First-principles data

BaSb<sub>2</sub>O<sub>6</sub> (P-31m), K at the Ba position (KBa), in the growth that favours it most
functional: r2SCAN with HSE06 band edges
remark: further charges may be stable
energy of formation for net charge 0 with the electron chemical potential at the VBM: 1.76 eV
energy of formation for net charge -1 with the electron chemical potential at the VBM: 3.03 eV

AgBiP<sub>2</sub>Se<sub>6</sub> (R-3), O at the Se position (OSe), site 18f at 0.0 0.37 0.63, in the growth that favours it most
functional: r2SCAN+rVV10 with HSE06 band edges
energy of formation for net charge +1 with the electron chemical potential at the VBM: 0.48 eV
energy of formation for net charge 0 with the electron chemical potential at the VBM: 0.66 eV
energy of formation for net charge -1 with the electron chemical potential at the VBM: 2.74 eV
energy of formation for net charge -2 with the electron chemical potential at the VBM: 4.23 eV

SnIrS4 (C2/m)
functional: DFT-HSE06
calculated electronic band gap: 0.0 eV

HfRuSn (P-62m)
functional: DFT-r2SCAN
number of electrons in occupied 5p states per Sn atom: 2.8
occupied Sn 5p band centre relative to E<sub>F</sub>: -3.57 eV

Tl<sub>4</sub>InBr<sub>7</sub> (C2/m)
functional: r2SCAN+rVV10
CBM effective mass: 0.92 m0

ZrMo<sub>2</sub> (110) [Fd-3m] on top of GeTe (110) [Fm-3m]
functional: r2SCAN+rVV10
remark: this method failed a lab check: work of separation
work of separation per unit area: 3.12 J/m²

LiAsTeO<sub>6</sub>(0001) (P-31c)
functional: DFT-r2SCAN
remark: may be polar
specific surface energy: 1.0 J/m²

MgNiGeO<sub>4</sub> (Imma)
functional: r2SCAN+U
Pugh's ratio B/G: 2.23
speed of sound (longitudinal): 7.48 km s⁻¹
transverse wave speed c<sub>T</sub>: 3.96 km s⁻¹
Debye sound velocity v<sub>D</sub>: 4.43 km s⁻¹
characteristic Debye temperature Θ: 606 K
minimum lattice contribution to the thermal conductivity: 1.8 W/(m K)

AuAlSe2 (Ibam), Ni on Al's site, in the growth that favours it most
functional: r2SCAN+rVV10 with HSE06 band edges
energy of formation for net charge +1 with the electron chemical potential at the VBM: 1.88 eV
energy of formation for net charge 0 with the electron chemical potential at the VBM: 1.15 eV
energy of formation for net charge -1 with the electron chemical potential at the VBM: 1.16 eV
energy of formation for net charge -2 with the electron chemical potential at the VBM: 2.98 eV
energy of formation for net charge -3 with the electron chemical potential at the VBM: 5.58 eV

KZn₂(BO₃)Cl₂ (R32, No. 155), CB electrons
functional: HSE06+SOC
Seebeck coefficient (1e+18 cm⁻³ doping, 900 K): -546 μV/K
Seebeck coefficient (1e+19 cm⁻³ doping, 900 K): -349 μV/K
Seebeck coefficient (1e+20 cm⁻³ doping, 900 K): -165 μV/K

double perovskite Ba<sub>2</sub>HoNbO<sub>6</sub>
functional: DD-r2SCANH
remark: 4f levels left out
calculated electronic band gap: 5.4 eV

HfTi<sub>3</sub>N<sub>4</sub> (Pmmm)
functional: DFT (LDA)
mean atomic volume: 10 A^3/atom